Simulation summary

Calculations on Mg4TeS3 (Pm-3m, cubic) with DFT-r2SCAN yield a total magnetic moment of 0.00 μB/formula unit. With DFT-r2SCAN, we obtain for ScRu2Si (scandium ruthenium silicide) (Fm-3m, cubic) a magnetic moment of 0.00 μB/formula unit. With DFT-r2SCAN, we obtain for Ti3SnO8 (titanium tin oxide) (P2, monoclinic) a magnetic moment of 0.00 μB per formula unit. With DFT-r2SCAN, we obtain for intermetallic Ba2Hg5In (Pmmn, orthorhombic) a net magnetic moment of 0.00 μB/formula unit. Calculations on Ti2NbTc (Fm-3m) with DFT-r2SCAN (remark: the magnetic order is undecided) yield a magnetic moment per formula unit of 1.58 μB. With r2SCAN+U, we obtain for Cu2NiTi3O8 (copper nickel titanium oxide) (P4332, cubic) (remark: the magnetic order is undecided) a total spin moment of 2.00 μB/formula unit. With DFT-r2SCAN, we obtain for BaMoV2O8 (barium molybdenum vanadium oxide) (P-3m1, trigonal) (remark: another spin order may be lower) a total spin moment per formula unit of 2.00 μB. With DFT-r2SCAN, we obtain for CaCoSiN (P4/nmm, tetragonal) a total magnetic moment of 0.00 μB/formula unit. Calculations on Hf3Sb (I-4) with DFT-r2SCAN yield a net magnetic moment of 0.00 μB per formula unit. Calculations on zincblende ZnSe (F-43m, cubic) with r2SCAN+rVV10 yield a net moment per formula unit of 0.00 μB. With r2SCAN+rVV10, we obtain for Hg8Cd15MoSe16S8 (P1) a net moment of 0.00 μB/formula unit. Calculations on Nb2Cr2C3 (niobium chromium carbide) (C2/m, monoclinic) with DFT-r2SCAN yield a net magnetic moment per formula unit of 0.00 μB. Calculations on elpasolite Cs2NaLaBr6 (Fm-3m) with r2SCAN+rVV10 yield a total magnetic moment of 0.00 μB per formula unit. Calculations on Fe(SeO3)F (P21/c, monoclinic) with r2SCAN+U yield a magnetic moment of 0.00 μB per formula unit. With DFT-PBEsol, we obtain for BaCuF2Cl2 (R-3m, rhombohedral) (remark: another spin order may be lower) a magnetic moment of 1.00 μB per formula unit. Calculations on intermetallic CeY2Fe9 (R-3m, rhombohedral) with DFT-r2SCAN yield a total spin moment of 18.32 μB/formula unit. Calculations on CaPd5Ge3 (Cmcm) with DFT-r2SCAN yield a magnetic moment of 0.00 μB per formula unit. Calculations on Pt3Pb2S2 (R-3m) with DFT-r2SCAN yield a net magnetic moment per formula unit of 0.00 μB. With r2SCAN+rVV10, we obtain for CuIn5O8 (copper indium oxide) (F-43m, cubic) (remark: the magnetic order is undecided) a net moment of 0.23 μB per formula unit. Calculations on La2Rh2Sn (C2/c) with DFT-r2SCAN yield a total magnetic moment of 0.00 μB per formula unit. Calculations on Ni2TlF6 (nickel thallium fluoride) (P42/mnm, tetragonal) with DFT-r2SCAN yield a net moment per formula unit of 0.00 μB. With r2SCAN+rVV10, we obtain for intermetallic CsAu (Fm-3m, cubic) a net magnetic moment of 0.00 μB/formula unit. Calculations on MoNi3 (R-3m) with DFT-HSE06 (remark: doubtful: the cell isn't fully relaxed; another spin order may be lower) yield a net magnetic moment of 2.38 μB per formula unit. With r2SCAN+U, we obtain for CeBi8Fe7(BO3)16 (P-1) (remark: the magnetic order is undecided) a magnetic moment of 4.56 μB/formula unit.